Computed values

CoSbAsO6 (space group P-31c) by r²SCAN+U => average spin moment ms per Co site including the moments it induces 3 Bohr magnetons
HoCoGa (space group Pnma) by r2SCAN meta-GGA => average spin moment ms per Co site including the moments it induces 1.07 Bohr magnetons
rock-salt CrN by r2SCAN meta-GGA (remark: With all its spins parallel, the crystal lies 249 meV per spin above this order in r2SCAN, which is far more than in the model. So its spins don't follow the model, and none of these values can be relied on) => average spin moment ms per Cr site including the moments it induces 2.67 Bohr magnetons
orthorhombic Rb2VCl6 (space group Immm) by r²SCAN+U+rVV10 => average spin moment ms per V site including the moments it induces 1 Bohr magnetons
Co2CrAl (space group P4/mmm) by r2SCAN meta-GGA => average spin moment ms per Co site including the moments it induces 0.85 Bohr magnetons, average spin moment ms per Cr site including the moments it induces 1.45 Bohr magnetons
Ca2Mn(PO4)2·2H2O (space group P-1) by r²SCAN+U => average spin moment ms per Mn site including the moments it induces 5 Bohr magnetons
MnWO3F2 (space group Cmcm) by r²SCAN+U => average spin moment ms per Mn site including the moments it induces 5 Bohr magnetons
tetragonal Cs2TlFeO4 (space group I-4) by r²SCAN+U => average spin moment ms per Fe site including the moments it induces 5 Bohr magnetons
tetragonal Ir2VGa (space group I4/mmm) by r2SCAN meta-GGA => average spin moment ms per V site including the moments it induces 0.93 Bohr magnetons
PtRu2O6 (space group P-3m1) by r2SCAN meta-GGA => average spin moment ms per Ru site including the moments it induces 0.71 Bohr magnetons
ZnCr2Se4 (space group Fd-3m) by r2SCAN meta-GGA => average spin moment ms per Cr site including the moments it induces 3 Bohr magnetons
cubic Ba2BiIrO6 (space group Fm-3m) by r2SCAN meta-GGA => average spin moment ms per Ir site including the moments it induces 1.98 Bohr magnetons
TaV2Ga (space group P4/mmm) by r2SCAN meta-GGA (remark: The state that began with all its spins parallel has lost its moments, and lies 88 meV per spin above this order in r2SCAN, which is far less than parallel spins do in the model. So its spins don't follow the model, and none of these values can be relied on) => average spin moment ms per V site including the moments it induces 1.77 Bohr magnetons
monoclinic CaGa2MoO6 (space group C2/c) by r²SCAN+U => average spin moment ms per Mo site including the moments it induces 2 Bohr magnetons
orthorhombic K2VBr2F4 (space group Fmmm) by r²SCAN+U => average spin moment ms per V site including the moments it induces 1 Bohr magnetons
monoclinic Na2RhH2F8 (space group C2/m) by r2SCAN meta-GGA => average spin moment ms per Rh site including the moments it induces 1 Bohr magnetons
IrPdPt2 (space group P4/mmm) by r2SCAN meta-GGA => average spin moment ms per Ir site including the moments it induces 0.79 Bohr magnetons
monoclinic Na3LiNiRuO6 (space group C2) by r2SCAN meta-GGA => average spin moment ms per Ni site including the moments it induces 1.04 Bohr magnetons, average spin moment ms per Ru site including the moments it induces 2.85 Bohr magnetons
rhombohedral ZnWF6 (space group R-3) by r²SCAN+U => average spin moment ms per W site including the moments it induces 2 Bohr magnetons
tetragonal MnPtHfO6 (space group P42nm) by r²SCAN+U => average spin moment ms per Mn site including the moments it induces 3 Bohr magnetons
orthorhombic Ti2Co2In (space group Immm) by r2SCAN meta-GGA => average spin moment ms per Co site including the moments it induces 0.67 Bohr magnetons
Na2GaMoF8 (space group Cmmm) by r²SCAN+U => average spin moment ms per Mo site including the moments it induces 3 Bohr magnetons
monoclinic Y2AlCrO6 (space group P21/c) by r²SCAN+U => average spin moment ms per Cr site including the moments it induces 3 Bohr magnetons
trigonal YFeIrO6 (space group P-31c) by r2SCAN meta-GGA => average spin moment ms per Fe site including the moments it induces 4.6 Bohr magnetons, average spin moment ms per Ir site including the moments it induces 2.6 Bohr magnetons